Simulation summary

CuZnGa2 [P21/m]
functional: r2SCAN
bulk modulus: 88 GPa

platinum (111)/yttrium oxyfluoride (0001) interface
functional: r2SCAN+rVV10
remark: this method failed a lab check: a work of adhesion's change between two substrates
work of separation: 0.54 J/m²
work of adhesion (at most twice the metal's surface energy): 0.54 J/m²
contact angle: 138 degrees

baddeleyite-type NbON [P21/c], temp. 300 K
functional: r2SCAN
lattice thermal conductivity (a): 19 W/(m K)
lattice thermal conductivity (b): 20 W/(m K)
lattice thermal conductivity (c): 19 W/(m K)

BaMgTe2O7 [Ama2], at 600 K
functional: r2SCAN
lattice thermal conductivity: 2.2 W/(m K)
isotopically pure lattice thermal conductivity: 2.2 W/(m K)
lattice thermal conductivity in 100 nm grains: 1.9 W/(m K)
lattice thermal diffusivity: 0.82 mm²/s
isochoric heat capacity: 2.70 MJ/(m³ K)
heat capacity weighted anharmonic linewidth percent of frequency: 4.4

K8O3Br2 [C2/m]
functional: r2SCAN+rVV10
hole mass (along c): 8.9 m_e
hole mass (along b): 17 m_e

ScGa2N3 [Immm]
functional: LDA
remark: doubtful: it includes the strain energy of another functional's geometry
energy of formation: -1.18 eV per atom

MgSb2O4 [P42/mbc], O vacancy, Wyck. 8h, x/a = 0.13, y/b = 0.4, z/c = 0, allowed chemical potentials that minimize the defect's E_f
functional: r2SCAN with HSE06 band edges
remark: further charges may be stable
formation energy with Fermi level in mid gap: 1.70 eV

Nb4VB6 [Cmmm]
functional: r2SCAN
interband ε2 (0.5 eV): 70
interband ε2 (0.75 eV): 38
interband ε2 (1 eV): 34
interband ε2 (1.25 eV): 29
interband ε2 (1.5 eV): 26
interband ε2 (2 eV): 20

LiTl2AsBr6 [R-3]
functional: r2SCAN+rVV10
mean Bader charge (Li): 0.91 e
mean Bader charge (Tl): 0.74 e
mean Bader charge (As): 1.09 e
mean Bader charge (Br): -0.58 e

Bi2Sn3Te6 [R3m]
functional: r2SCAN+rVV10
plasma frequency: 1.01 eV
rms Fermi velocity: 3.66 ×10⁵ m/s
resistivity times mean free path: 194 ×10⁻¹⁶ Ω m²
lowest plasma frequency: 0.62 eV
highest plasma frequency: 1.16 eV
resistivity times mean free path along best axis: 149 ×10⁻¹⁶ Ω m²

CaAgScS3 [P21/m], interstitial H, in the growth that favours it most
functional: r2SCAN with HSE06 band edges
formation energy with Fermi level at valence band top (charge +1): 0.52 eV
formation energy with Fermi level at valence band top (charge 0): 2.04 eV
formation energy with Fermi level at valence band top (charge -1): 2.80 eV

Zn2SnGeN4 [Pmn21], N-site C
functional: the study of a defect (r2SCAN, against HSE06's band edges)
defect's formation energy in mid-gap, under the growth that favours it: 3.00 eV

Bi4Ti3O12 [Pc], O-site N, 2a site at (0.36, 0.48, 1.0)
functional: r2SCAN with HSE06 band edges
emission width at 300 K (electron capture at charge 0): 0.55 eV

Ni2Rh5Pt [I4/mmm]
functional: r2SCAN
field gradient Vzz (Ni): -0.67 ×10²¹ V/m²
quadrupole coupling size (Ni): 2.62 MHz
highest NQR line (Ni): 1.32 MHz

InTaO3 [C2/m]
functional: r2SCAN
remark: without LO-TO splitting
top optical phonon: 924 cm⁻¹

cubic Laves phase LaRh2
functional: r2SCAN
resistivity at 300 K: 28.0 μΩ cm

PtSe2I6 [P-1]
functional: rev-vdW-DF2
lowest optical phonon at the zone centre (negative if imaginary): 21.62 cm⁻¹

BaRhPuS3 [Cmcm]
functional: r2SCAN
band centre from the Fermi level (filled shells, Pu 5f): -1.37 eV
electrons per atom (filled shells, S 3p): 4.7
band centre from the Fermi level (filled shells, S 3p): -3.65 eV

tungsten disilicide (110) contact to ML platinum diselenide
functional: r2SCAN+rVV10 with HSE06 band edges
remark: this method failed a lab check: a barrier's change between two contacts, against spectra
electron barrier: 0.883 eV
hole barrier: 0.858 eV

SrCrF4 [I4/mcm], at 600 K
functional: r2SCAN+U
frequency below which heat is carried in 100 nm grains (50%): 58 cm-1
frequency below which heat is carried in 100 nm grains (90%): 205 cm-1

Mg2TiO4 [Fd-3m], temperature: 300
functional: Boltzmann equation in PET-MAD, on a structure that the potential relaxed and DFT didn't
mean lattice thermal conductivity at 300 K by the Boltzmann equation in a learned potential: 27.78 W/(m K)
lattice thermal conductivity in its best direction at 300 K by the Boltzmann equation in a learned potential: 27.78 W/(m K)
lattice thermal conductivity in its worst direction at 300 K by the Boltzmann equation in a learned potential: 27.78 W/(m K)
ratio of the best direction's lattice thermal conductivity to the worst's at 300 K by the Boltzmann equation in a learned potential: 1.00
mean lattice thermal conductivity with one isotope of each element at 300 K by the Boltzmann equation in a learned potential: 28.48 W/(m K)
mean width of the phonons, as a share of their frequency, at 300 K by the Boltzmann equation in a learned potential: 0.94 %

CaPdSb2O6 [R3]
functional: WC
energy of formation: -1.36 eV per atom

Sr5Co2N4 [P4/ncc]
functional: HSE06
electronic permittivity: 5.76
refractive index: 2.40
birefringence: 0.011
reflectance below the gap: 0.170
electronic polarisability: 33.9 Å³ per formula unit

Ir2Co7Ni [P3m1]
functional: PBEsol+DMFT
largest lasting moment of a d shell in the paramagnet: 0.855 μB
largest instantaneous moment of a d shell: 1.642 μB
mass enhancement of the quasiparticles: 2.106